{"formula": "Au2(SeO3)2(SeO4)", "sg": "#36", "xc": "r2SCAN+rVV10 and r2SCAN", "mean longitudinal optical phonon energy [meV]": 59}
{"formula": "BaCa2LaAu4", "sg": "#166", "xc": "r²SCAN", "number of 5p electrons per barium atom in filled states": 6.0, "band center ε_5p − EF of occupied Ba states [eV]": -13.92, "number of 5d electrons per lanthanum atom in filled states": 2.7, "band center ε_5d − EF of occupied La states [eV]": -2.39, "number of 4f electrons per lanthanum atom in filled states": 0.2, "band center ε_4f − EF of occupied La states [eV]": -2.75}
{"formula": "Zr3AuN", "sg": "#221", "xc": "r²SCAN", "unscreened intraband plasma energy [eV]": 3.83, "lowest volume plasmon energy Ep [eV]": 3.56, "width of the transparency window above the plasmon [eV]": 0.00, "solar absorptivity of the opaque material [%]": 47, "luminous transmittance of a 10 nm thick film [%]": 20, "average interband contribution to Im(ε) in the 800–2500 nm range": 21}
{"formula": "BiMnInO6", "sg": "#163", "xc": "r2SCAN+U shifted to the HSE06 gap", "static refractive index n(0)": 2.34, "electronic dielectric constant": 5.49, "refractive index at 589 nm": 2.48, "long-wavelength Δn": 0.190, "optical birefringence at 589 nm": 0.215, "constringence": 12}